Calculated properties

SrPt3Ge in I4mm by DFT (r2SCAN) => density of states at the Fermi level 0.27 per eV per atom
monoclinic Y2Ge2O7 in No. 14, (0 1 0) surface plane by DFT (r2SCAN) => surface energy γ 1.1 J/m2
Ba2SrV2O8 in R3m by DFT (r2SCAN) => energy above the convex hull 9 meV atom⁻¹, atomisation energy per atom 6.05 eV per atom, mass density 4.96 g cm⁻³
wurtzite ZnO in No. 186, lithium-silver pair (Li_i–Ag_Zn) by hybrid DFT (HSE06) => total magnetic moment in charge state +1 1 μ_B, total magnetic moment in charge state 0 0 μ_B
tetragonal RuMnV in No. 107 by DFT (r2SCAN) => optical absorption per unit volume of a small spherical particle in water between 400 and 700 nm 7.9 μm²/μm³, optical absorption per unit volume of a small spherical particle in water between 700 and 1350 nm 2.5 μm²/μm³
orthorhombic Fe2Ba2N3 in No. 64, (1 0 0) surface plane, terminated by half a layer of Ba over Fe2N3 by DFT (r2SCAN) => Δz of surface Ba (positive away from the slab center) -0.83 Å
orthorhombic OsSc3C4 in No. 71 by DFT (r2SCAN) => imaginary part of the dielectric constant due to interband transitions at 3 eV 14, imaginary part of the dielectric constant due to interband transitions at 5 eV 8.0
orthorhombic PbBaCs2Sb2 in No. 26 by r2SCAN+SOC => valence-band spin splitting 180 meV, conduction-band spin splitting Δc 92 meV
monoclinic Zr2O3S in No. 4 by DFT (r2SCAN) => rigidity modulus 43 GPa, tensile modulus 115 GPa
FeNi2 in Cm by DFT (r2SCAN) => volume per atom 11 Å^3/atom
orthorhombic TaGaMg2N4 in No. 31 by DFT (r2SCAN) => averaged Mg self-IFC 173 N/m, averaged Ga self-IFC 255 N/m, averaged Ta self-IFC 640 N/m, averaged N self-IFC 280 N/m
orthorhombic ordered Ga0.625Al0.375Sb0.5As0.5 in No. 38 by M06-SX => computed band gap 1.0 eV
triclinic Zn2Ag2SiO5 in No. 2 by DFT (r2SCAN) => mass density 5.41 g cm⁻³, signed distance to the hull of all other phases (positive above) 28 meV atom⁻¹, atomisation energy per atom 4.36 eV per atom
orthorhombic BiMgBa2Sb in No. 36 by r2SCAN+rVV10 and r2SCAN => stiffness coefficient c11 65.3 GPa, stiffness coefficient c12 21.4 GPa, stiffness coefficient c13 22.7 GPa, stiffness coefficient c22 49.8 GPa, stiffness coefficient c23 22.6 GPa, stiffness coefficient c33 36.2 GPa
Ca2Sc4As3O2 in I4/mmm by DFT (r2SCAN) => maximum ρλ over the transport axes 262 ×10⁻¹⁶ Ω m²
monoclinic W2Gd2O9 in No. 14, at 600 K by DFT (r2SCAN) => median phonon mean free path for heat conduction 9.6 nm, median phonon group velocity (heat-carrying modes) 2.3 km s⁻¹, median relaxation time of heat-carrying phonons 4.1 ps
tetragonal Cr5Si3 in No. 140, (1 1 0) surface plane by DFT (r2SCAN) => electron work function 4.8 eV
tetragonal Pt4YSr2Ge3 in No. 115 by DFT (r2SCAN) => strontium 4d density of states at the Fermi energy per eV per strontium atom 0.33, yttrium 4d density of states at the Fermi energy per eV per yttrium atom 0.45, platinum 5d density of states at the Fermi energy per eV per platinum atom 0.26, germanium 4s density of states at the Fermi energy per eV per germanium atom 0.045, germanium 4p density of states at the Fermi energy per eV per germanium atom 0.39
Ca3ScTe4 in Cmmm by r2SCAN+rVV10 => magnetization M 0.0 μ_B/atom
MoTe2 monolayer/Pb (111) interface by r2SCAN+rVV10 with HSE06 band edges (remark: this method failed a lab check: a barrier's change between two contacts, against spectra) => φBn 0.499 eV, φBp 0.877 eV
orthorhombic CrLa2SbO7 in No. 74 by r2SCAN+U shifted to the HSE06 gap => n (E ∥ a, λ = 589 nm) 2.09, real part of the refractive index for E ∥ b at 589 nm 2.04, nc(589 nm) 2.05
tetragonal La2Ca4Sb3O2 in No. 139 by r2SCAN+rVV10 => electron occupation of the 5p subshell per antimony atom 4.5, band center ε_5p − EF of occupied Sb states -2.73 eV, electron occupation of the 2p subshell per oxygen atom 5.2, band center ε_2p − EF of occupied O states -5.01 eV
monoclinic KCN in No. 9 by DFT (r2SCAN) => rigidity modulus 4.0 GPa, tensile modulus 11.0 GPa, Poisson's ratio σ 0.39, mass density 1.60 g cm⁻³, bulk modulus 16.0 GPa, universal elastic anisotropy index 14 [experiment: KCN (cubic, Fm-3m): density = 1.55 g/cm³ (298 K), bulk modulus = 14.3 GPa (single crystal, 298 K, derived from single-crystal elastic constants)]
triclinic TaSbO5 in No. 2, no spin by r2SCAN+rVV10 => volume per atom 12 Å^3/atom